Computed values

* CrO2Cl2 [P2_1, no. 4]: r2SCAN+rVV10 conventional cell volume 204.7 Å³, number of formula units Z 2, volume per atom 20.47 Å³
* MoWPt4Si6 [Pm]: DFT-PBEsol conventional cell volume 174.8 Å³, number of formula units Z 1, volume per atom 14.56 Å³
* Mg2ScGe [P4/mmm, no. 123]: MS0 conventional cell volume 78.25 Å³, number of atoms in the cell 4, volume per atom 19.56 Å³
* LaCo2B2C [I4/mmm, no. 139]: DFT-r2SCAN conventional cell volume 140.9 Å³, number of atoms in the cell 12, volume per atom 11.74 Å³
* AlIn3AsSb3 [Pmm2, no. 25]: DFT-PBEsol conventional cell volume 250.9 Å³, number of formula units Z 1
* cubic perovskite strontium stannate: DFT (LDA) conventional cell volume (5 atoms) 66.09 Å³
* Hf3Zr [P-6m2, no. 187]: DFT (LDA) conventional cell volume 84.40 Å³, number of formula units Z 1, volume per atom 21.10 Å³
* rock-salt zirconium mononitride: DFT-PBE conventional cell volume (Z = 4) 96.32 Å³
* LaLuCr2CSi2 [Cmcm, no. 63]: r2SCAN+rVV10 conventional cell volume (Z = 4) 468.3 Å³
* TaWCN [Cm, no. 8]: DFT-r2SCAN conventional cell volume 85.12 Å³, number of formula units Z 2
* InGa3P4 [R3m, no. 160]: DFT-PBE conventional cell volume (hexagonal axes) 533.4 Å³, number of formula units Z 3
* Li2GeWO6 [R3, no. 146]: DFT-HSE06 conventional cell volume (hexagonal axes, Z = 3) 282.3 Å³